[DFT-r2SCAN] ordered Mg0.5Zn0.5Se0.5S0.5 (space group R3m), at 300 K: cubic-to-harmonic force ratio in percent at classical thermal displacements = 20, percentage contribution of four-phonon processes to the scattering of heat-carrying phonons = 13, 100 × κ_C/(κ_P + κ_C) = 1
[r2SCAN+U] nickel oxide Ni5O8 (space group C2/m), at 600 K: intragranular κ_lat along the a axis (grain size 100 nm) = 5.2 W/(m·K), κ_L ∥ b (within one 100 nm grain) = 13 W/(m·K), lattice thermal conductivity κ_L of an individual 100 nm crystallite along the c axis = 12 W/(m·K)